First-principles data

tetragonal La-Pd-Bi compound LaPd6Bi(001) slab in P4/mmm, half a layer of PdBi termination above 2 Pd
functional: r²SCAN
surface relaxation Δz of the outer Bi atoms (relative to the slab center, outward positive): -0.33 Å
surface relaxation Δz of the outer Pd atoms (relative to the slab center, outward positive): -0.35 Å

tetragonal Ta-W compound Ta2W(110) slab in I4/mmm, Ta2W termination above Ta2W
functional: r²SCAN
surface relaxation Δz of the outer Ta atoms (relative to the slab center, outward positive): -0.08 Å
surface relaxation Δz of the outer W atoms (relative to the slab center, outward positive): -0.08 Å

orthorhombic barium mercury sulfide Ba2HgS3(100) slab in Pnma, Ba termination above S (out of HgS), Ba, S, Hg (out of HgS) and S
functional: r²SCAN+rVV10
surface relaxation Δz of the outer Ba atoms (relative to the slab center, outward positive): -0.28 Å

tetragonal barium manganese oxide BaMn4O8(001) slab in I4/m, BaMn4O8 termination above BaMn4O8
functional: r²SCAN
surface relaxation Δz of the outer Ba atoms (relative to the slab center, outward positive): 0.12 Å
surface relaxation Δz of the outer Mn atoms (relative to the slab center, outward positive): -0.26 Å

tetragonal scandium sulfide Sc2S(100) slab in P4/nmm, half a layer of Sc2S termination above Sc2S
functional: r²SCAN
surface relaxation Δz of the outer Sc atoms (relative to the slab center, outward positive): -0.21 Å
surface relaxation Δz of the outer S atoms (relative to the slab center, outward positive): 0.11 Å

Ga2Ge2O7 in P21/c, (010) surface, ending in O over O and Ga
functional: r²SCAN
surface relaxation Δz of the outer O atoms (relative to the slab center, outward positive): -0.06 Å

monoclinic barium cadmium arsenide Ba3Cd2As4(20-1) slab in C2/m, half a layer of Ba termination above As
functional: r²SCAN+rVV10
surface relaxation Δz of the outer Ba atoms (relative to the slab center, outward positive): -0.26 Å

Heusler MgNi2Sn(110) slab, MgNi2Sn termination above MgNi2Sn
functional: r²SCAN
surface relaxation Δz of the outer Mg atoms (relative to the slab center, outward positive): 0.16 Å
surface relaxation Δz of the outer Ni atoms (relative to the slab center, outward positive): -0.20 Å
surface relaxation Δz of the outer Sn atoms (relative to the slab center, outward positive): 0.14 Å

rhombohedral AgCSO3F3(10-11) slab in R-3, F termination above AgO
functional: r²SCAN+rVV10
surface relaxation Δz of the outer F atoms (relative to the slab center, outward positive): -0.21 Å

alpha-PbO2-type ZnF2(010) slab, 2 F termination above Zn
functional: r²SCAN
surface relaxation Δz of the outer F atoms (relative to the slab center, outward positive): -0.01 Å

Ta4Nb3 in R-3m, (10-11) surface, ending in half a plane of Nb over Nb and Ta
functional: r²SCAN
surface relaxation Δz of the outer Nb atoms (relative to the slab center, outward positive): -0.35 Å

tetragonal barium praseodymium zinc oxide BaPr2ZnO5(102) slab in I4/mcm, Pr termination above O
functional: r²SCAN
surface relaxation Δz of the outer Pr atoms (relative to the slab center, outward positive): -0.16 Å

tetragonal SrCuSeF(100) slab in P4/nmm, SrCuSeF termination above SrCuSeF
functional: r²SCAN
surface relaxation Δz of the outer Sr atoms (relative to the slab center, outward positive): -0.14 Å
surface relaxation Δz of the outer Cu atoms (relative to the slab center, outward positive): -0.59 Å
surface relaxation Δz of the outer Se atoms (relative to the slab center, outward positive): 0.16 Å
surface relaxation Δz of the outer F atoms (relative to the slab center, outward positive): 0.18 Å

tetragonal magnesium mercury zinc selenide Mg2HgZn2Se5(1110) slab in I-4m2, Mg2HgZn2Se5 termination above Mg2HgZn2Se5
functional: r²SCAN+rVV10
surface relaxation Δz of the outer Se atoms (relative to the slab center, outward positive): 0.16 Å
surface relaxation Δz of the outer Zn atoms (relative to the slab center, outward positive): -0.54 Å
surface relaxation Δz of the outer Mg atoms (relative to the slab center, outward positive): -0.40 Å
surface relaxation Δz of the outer Hg atoms (relative to the slab center, outward positive): -0.46 Å

cubic perovskite SrGeO3(211) slab, half a layer of O termination above SrGeO
functional: r²SCAN
surface relaxation Δz of the outer O atoms (relative to the slab center, outward positive): 0.38 Å

tetragonal barium titanium oxide Ba3TiO5(100) slab in I4/mcm, Ba termination above 2 O
functional: r²SCAN
surface relaxation Δz of the outer Ba atoms (relative to the slab center, outward positive): -0.36 Å

La2TiVN5 in Cmc21, (010) surface, ending in half a plane of N over N
functional: r²SCAN
surface relaxation Δz of the outer N atoms (relative to the slab center, outward positive): -0.26 Å

tetragonal Ca-Sc-Rh compound CaSc4Rh5(101) slab in P4/mmm, half a layer of CaRh termination above ScRh
functional: r²SCAN
surface relaxation Δz of the outer Rh atoms (relative to the slab center, outward positive): -0.37 Å
surface relaxation Δz of the outer Ca atoms (relative to the slab center, outward positive): 0.04 Å

NbCl4 in C2/m, (100) surface, ending in Cl over Cl and 2 Cl
functional: r²SCAN+rVV10
surface relaxation Δz of the outer Cl atoms (relative to the slab center, outward positive): 0.02 Å

ZrPtZn5 in P4/mmm, (001) surface, ending in half a plane of Pt over 2 Zn
functional: r²SCAN
surface relaxation Δz of the outer Pt atoms (relative to the slab center, outward positive): -0.43 Å

triclinic SnVO(PO4) in P-1, (010) slab, half a layer of O termination above V
functional: r²SCAN+U
surface relaxation Δz of the outer O atoms (relative to the slab center, outward positive): 0.08 Å

rhombohedral Ni-Cu compound NiCu(10-11) slab in R-3m, Cu termination above Ni
functional: r²SCAN
surface relaxation Δz of the outer Cu atoms (relative to the slab center, outward positive): -0.06 Å

rhombohedral Sr-Pt-Al compound SrPt2Al(01-12) slab in R-3m, Pt2Al termination above Sr
functional: r²SCAN
surface relaxation Δz of the outer Al atoms (relative to the slab center, outward positive): -0.02 Å
surface relaxation Δz of the outer Pt atoms (relative to the slab center, outward positive): -0.27 Å

YRhGe in Pnma, (100) surface, ending in half a plane of Y over Rh
functional: r²SCAN
surface relaxation Δz of the outer Y atoms (relative to the slab center, outward positive): -0.16 Å